First-principles data

Tl2AgCdBr5 (Cmc21) was studied in r2SCAN+rVV10, where its zz component of the Ag electric-field-gradient tensor in its principal axis system equals 10.5 ×10²¹ V/m², its asymmetry parameter of the electric field gradient at Ag equals 0.55, its zz component of the Cd electric-field-gradient tensor in its principal axis system equals 2.59 ×10²¹ V/m² and its asymmetry parameter of the electric field gradient at Cd equals 0.60. Within r²SCAN, MoFe₁₄Ge (#65) is found to have a zz component of the Mo electric-field-gradient tensor in its principal axis system of 6.98 ×10²¹ V/m², an asymmetry parameter of the electric field gradient at Mo of 0.27, a magnitude of the Mo quadrupole coupling constant of 3.71 MHz, a highest zero-field quadrupole resonance frequency of the Mo nuclei of 1.10 MHz, a zz component of the Ge electric-field-gradient tensor in its principal axis system of -2.99 ×10²¹ V/m² and an asymmetry parameter of the electric field gradient at Ge of 1. C₁₂H₈MnN₆O₅ (#2) was studied in r2SCAN+rVV10, where its zz component of the Mn electric-field-gradient tensor in its principal axis system equals 1.36 ×10²¹ V/m², its asymmetry parameter of the electric field gradient at Mn equals 0.73, its magnitude of the Mn quadrupole coupling constant equals 10.9 MHz and its highest zero-field quadrupole resonance frequency of the Mn nuclei equals 3.01 MHz. LiTl₅Br₆ (#12) was studied in r2SCAN+rVV10, where its zz component of the Li electric-field-gradient tensor in its principal axis system equals 0.075 ×10²¹ V/m², its asymmetry parameter of the electric field gradient at Li equals 0.12, its magnitude of the Li quadrupole coupling constant equals 0.072 MHz and its highest zero-field quadrupole resonance frequency of the Li nuclei equals 0.036 MHz. Within r2SCAN+rVV10, K₂LiGeBr₅ (#36) is found to have a zz component of the Li electric-field-gradient tensor in its principal axis system of 0.115 ×10²¹ V/m², an asymmetry parameter of the electric field gradient at Li of 0.30, a magnitude of the Li quadrupole coupling constant of 0.111 MHz, a highest zero-field quadrupole resonance frequency of the Li nuclei of 0.056 MHz, a zz component of the Ge electric-field-gradient tensor in its principal axis system of -4.55 ×10²¹ V/m² and an asymmetry parameter of the electric field gradient at Ge of 0.26. Y₂Ru₃Si (#194) was studied in r²SCAN, where its zz component of the Si electric-field-gradient tensor in its principal axis system equals -2.01 ×10²¹ V/m² and its asymmetry parameter of the electric field gradient at Si equals 0.00. Within r²SCAN, Cs₂AmO₄ (#139) is found to have a zz component of the Cs electric-field-gradient tensor in its principal axis system of 0.168 ×10²¹ V/m², an asymmetry parameter of the electric field gradient at Cs of 0.96, a magnitude of the Cs quadrupole coupling constant of 0.014 MHz and a highest zero-field quadrupole resonance frequency of the Cs nuclei of 0.003 MHz. Within r²SCAN, Au₈Zn₂Sb (#12) is found to have a zz component of the Zn electric-field-gradient tensor in its principal axis system of -2.32 ×10²¹ V/m², an asymmetry parameter of the electric field gradient at Zn of 0.93, a magnitude of the Zn quadrupole coupling constant of 6.83 MHz, a highest zero-field quadrupole resonance frequency of the Zn nuclei of 1.83 MHz, a zz component of the Sb electric-field-gradient tensor in its principal axis system of 5.87 ×10²¹ V/m² and an asymmetry parameter of the electric field gradient at Sb of 0.45. Within r2SCAN+rVV10, Na2Ga2Te3S (C2) is found to have a zz component of the Na electric-field-gradient tensor in its principal axis system of 0.94 ×10²¹ V/m², an asymmetry parameter of the electric field gradient at Na of 0.69, a magnitude of the Na quadrupole coupling constant of 2.36 MHz, a highest zero-field quadrupole resonance frequency of the Na nuclei of 1.27 MHz, a zz component of the Ga electric-field-gradient tensor in its principal axis system of 3.45 ×10²¹ V/m² and an asymmetry parameter of the electric field gradient at Ga of 0.34. ScPdIn2 (I4/mmm) was studied in r²SCAN, where its zz component of the Sc electric-field-gradient tensor in its principal axis system equals 0.06 ×10²¹ V/m², its asymmetry parameter of the electric field gradient at Sc equals 0.00, its magnitude of the Sc quadrupole coupling constant equals 0.299 MHz, its highest zero-field quadrupole resonance frequency of the Sc nuclei equals 0.064 MHz, its zz component of the Pd electric-field-gradient tensor in its principal axis system equals 1.98 ×10²¹ V/m² and its asymmetry parameter of the electric field gradient at Pd equals 0.00. C3H7ClOSn (P21/c) was studied in r2SCAN+rVV10, where its zz component of the Cl electric-field-gradient tensor in its principal axis system equals 9.07 ×10²¹ V/m², its asymmetry parameter of the electric field gradient at Cl equals 0.36, its magnitude of the Cl quadrupole coupling constant equals 17.9 MHz and its highest zero-field quadrupole resonance frequency of the Cl nuclei equals 9.15 MHz. Within r²SCAN, AgAu5 (Cm) is found to have a zz component of the Ag electric-field-gradient tensor in its principal axis system of 2.39 ×10²¹ V/m² and an asymmetry parameter of the electric field gradient at Ag of 0.53. La3YTe6 (R-3) was studied in r2SCAN+rVV10, where its zz component of the La electric-field-gradient tensor in its principal axis system equals -7.83 ×10²¹ V/m², its asymmetry parameter of the electric field gradient at La equals 0.05, its magnitude of the La quadrupole coupling constant equals 39.0 MHz and its highest zero-field quadrupole resonance frequency of the La nuclei equals 8.35 MHz. Within r²SCAN, HfNb₂Zn (#123) is found to have a zz component of the Hf electric-field-gradient tensor in its principal axis system of -9.78 ×10²¹ V/m², an asymmetry parameter of the electric field gradient at Hf of 0.00, a magnitude of the Hf quadrupole coupling constant of 797 MHz, a highest zero-field quadrupole resonance frequency of the Hf nuclei of 171 MHz, a zz component of the Nb electric-field-gradient tensor in its principal axis system of -1.39 ×10²¹ V/m² and an asymmetry parameter of the electric field gradient at Nb of 0.28. Within r²SCAN, CeBi₂Cu₂O₄S₂ (#139) is found to have a zz component of the S electric-field-gradient tensor in its principal axis system of -1.73 ×10²¹ V/m², an asymmetry parameter of the electric field gradient at S of 0.06, a magnitude of the S quadrupole coupling constant of 2.90 MHz and a highest zero-field quadrupole resonance frequency of the S nuclei of 1.45 MHz. BaNiRh₂ (#160) was studied in r²SCAN, where its zz component of the Ba electric-field-gradient tensor in its principal axis system equals -15.9 ×10²¹ V/m², its asymmetry parameter of the electric field gradient at Ba equals 0.00, its magnitude of the Ba quadrupole coupling constant equals 90.5 MHz, its highest zero-field quadrupole resonance frequency of the Ba nuclei equals 45.2 MHz, its zz component of the Ni electric-field-gradient tensor in its principal axis system equals 2.47 ×10²¹ V/m² and its asymmetry parameter of the electric field gradient at Ni equals 0.00.